First-principles data

compound, space group, theory, result
Nb2AuC, P63/mmc, PET-OMat-S (machine-learned potential), volume of the unit cell (Z = 2) 122.3 Å³
hexagonal ZnTe (zinc telluride), P63/mmc, GGA-PBEsol, unit-cell volume 112.5 Å³; number of formula units Z 2
tetragonal lanthanum gold zinc germanide LaAuZn2Ge, I4mm, PET-OMat-S (machine-learned potential), unit-cell volume 206.0 Å³; number of atoms in the cell 10; volume per atom 20.60 Å³
hexagonal LiAgSO4, P63, PBEsol+D3, unit cell volume (Z = 2) 174.3 Å³
tetragonal Fe6CoNi5 intermetallic, P4/mmm, MACE-MPA-0 (machine-learned potential), volume of the conventional unit cell (Z = 1) 137.1 Å³
hexagonal Mo3V3Ge2Si, P-62m, GGA-PBEsol, unit cell volume 127.4 Å³; number of formula units Z 1
ZnCo2N2, C2/m, r²SCAN, volume of the unit cell (10 atoms) 116.2 Å³
Ag2PdO2, Immm, SevenNet-0 (machine-learned potential), unit cell volume (Z = 2) 144.1 Å³